Calculated properties

| formula | symmetry | method | remark | result |
|---|---|---|---|---|
| β-tin nitride | - | r2SCAN | - | conventional cell volume 233.1 Å³; number of formula units Z 2 |
| IrRuSc2 | Fm-3m | r2SCAN | - | conventional cell volume (16 atoms) 262.6 Å³ |
| Hf3N2S | P6_3/mmc | r2SCAN+rVV10 | - | conventional cell volume (Z = 2) 158.0 Å³ |
| scheelite-type barium molybdate | I4_1/a | PBE | - | conventional cell volume (24 atoms) 414.2 Å³; volume per atom 17.26 Å³ |
| IrTa4 | I4/m | r2SCAN | - | conventional cell volume (10 atoms) 171.0 Å³; volume per atom 17.10 Å³ |
| wurtzite ZnO | P63mc | PBEsol | - | conventional cell volume 47.16 Å³; number of formula units Z 2 |
| CsS3Ta | P6_3mc | PBEsol | - | conventional cell volume (Z = 2) 270.4 Å³; volume per atom 27.04 Å³ |
| CuSn | P4/mmm | r2SCAN | - | conventional cell volume 36.80 Å³; number of formula units Z 1 |
| Al5CuIrTi | P3m1 | TM | - | conventional cell volume (Z = 1) 121.3 Å³ |
| AlAs3Ga3P | Amm2 | r2SCAN | - | conventional cell volume 354.4 Å³; number of formula units Z 2 |
| Li2S7Sb4 | P-1 | r2SCAN+rVV10 | - | conventional cell volume (26 atoms) 615.7 Å³ |
| Ga2PAs | P3m1 | LDA | - | conventional cell volume 254.0 Å³; number of formula units Z 3; volume per atom 21.17 Å³ |
| anti-CdI2-type tantalum hemicarbide | - | r2SCAN | - | conventional cell volume 41.42 Å³; number of atoms in the cell 3 |
| As3Br4Cd4Sb | Cm | r2SCAN+D3(BJ) | doubtful: it relaxed to a cell whose proportions differ from the given one's by over 8% | conventional cell volume (24 atoms) 726.7 Å³ |
| CdGeIn2O6 | P-6m2 | r2SCAN | - | conventional cell volume 130.5 Å³; number of atoms in the cell 10 |
| calcium titanate | R-3c | r2SCAN | - | conventional cell volume (hexagonal axes) 336.3 Å³; number of formula units Z 6 |
| KTO | Pm-3m | PBE | - | conventional cell volume (Z = 1) 64.93 Å³ |
| Cd3HgS3Se | P3m1 | Stillinger-Weber (force field) | - | conventional cell volume 205.0 Å³; number of formula units Z 1 |
| Ge4Ni2PdRu | Pm | SevenNet-0 (machine-learned potential) | - | conventional cell volume (8 atoms) 119.0 Å³ |
| CaCu2In | R-3m | LDA | - | conventional cell volume (hexagonal axes) 232.8 Å³; number of atoms in the cell 12 |
| ferroelectric lithium niobate | R3c | PET-MAD-S 1.6+D3(BJ) (machine-learned potential) | - | conventional cell volume (hexagonal axes) 311.0 Å³; number of atoms in the cell 30 |
| C14Ge2Hf21Sb12Tl | R-3 | r2SCAN | - | conventional cell volume (hexagonal axes) 3081 Å³; number of formula units Z 3 |
| Fe2Pd7Pt3 | C2/m | r2SCAN+rVV10 | - | conventional cell volume (Z = 2) 347.1 Å³ |
| CGaTaV | P-3m1 | r2SCAN | - | conventional cell volume (Z = 2) 104.5 Å³; volume per atom 13.06 Å³ |